DFT results

Formula & Space group & System & Theory & Remark & Result \\
\hline
monoclinic CoPd4In3 intermetallic & P2/m & - & HSE12 & - & density of states within about 0.4 eV of the Fermi level 0.251 states/eV per atom; largest spin moment on one atom 2.005 μB \\
orthorhombic palladium monosilicide (PdSi) & Cmcm & - & PBEsol & - & density of states within about 0.2 eV of the Fermi level 0.269 states/eV per atom; mean Fermi velocity 5.341 10⁵ m/s; Drude plasma energy (mean over directions) 4.038 eV; resistivity times mean free path, ρλ (mean over directions) 20.02 10⁻¹⁶ Ω m² \\
Na2SICl3Br2 & Fmm2 & - & PBEsol & - & formation energy -0.81 eV per atom \\
Cs2LiMoBr6 & Fm-3m & - & HSE06 & - & sizes of the largest moments within atomic spheres (Mo) 2.25 μB \\
V10Ge7 & P-31m & - & vdW-DF-cx & - & density of states within about 0.4 eV of the Fermi level 0.813 states/eV per atom \\
Mg2CdHgTe4 & P3m1 & -2% biaxial strain in the (0001) plane & TASK & - & computed smallest direct gap 1.448 eV \\
monoclinic Sc2BrCl2 & C2/m & - & r2SCAN+rVV10 shifted to the HSE06 gap & - & computed onset above band gap 0.10 eV; onset of direct absorption at 10 per μm 1.46 eV; direct absorption at 589 nm 30 per μm; efficiency of an ideal solar cell 0.5 μm thick by direct absorption 29.4 % \\
orthorhombic cobalt monoboride (CoB) & Pnma & +4.5% shear deformation between [100] and [010] & r2SCAN & doubtful: the average over energy may be far from the value at the Fermi level itself, and can even change the other way & density of states within about 0.2 eV of the Fermi level 0.183 states/eV per atom \\
rhombohedral Zn4MgTe4Se & R3m & light: 520, lifetime: 1, gap: HSE06, bands: semilocal & AMSET (on r2SCAN's bands) & - & mobility of electrons in the cell 526.1 cm²/(V s); mobility of holes in the cell 111.2 cm²/(V s) \\
tetragonal silver tetrafluoroaurate (101)/hexagonal boron nitride (0001) & - & - & r2SCAN+rVV10 & - & work of separation 0.20 J/m²; shortest distance across 2.72 Å; interface dipole 0.96 eV \\
triclinic PdCrF6 (palladium chromium fluoride) & P-1 & - & r2SCAN + SOC & - & magnetic anisotropy constant 0.28 MJ/m³; magnetic anisotropy energy 0.085 meV per magnetic atom \\
hexagonal ScCo5 intermetallic & P6/mmm & - & r2SCAN & - & magnetisation 1.18 T \\
tetragonal HfSrAsN & P4/nmm & - & HSE06 & - & computed band gap 0.54 eV \\
monoclinic Li4InOsO6 (lithium indium osmium oxide) & C2 & - & r2SCAN & - & formation energy -1.83 eV per atom \\
tetragonal calcium selenogallate (CaGa2Se4) & I422 & gallium vacancy (VGa) & r2SCAN+rVV10 with HSE06 band edges & - & unpaired electrons (charge -2) 1; unpaired electrons (charge -3) 0.00 \\
triclinic C22H30O6S2 & P-1 & - & r2SCAN+rVV10 & - & field gradient Vzz (S) 2.04 ×10²¹ V/m²; field gradient's asymmetry (S) 0.74; quadrupole coupling size (S) 3.42 MHz; highest NQR line (S) 1.86 MHz \\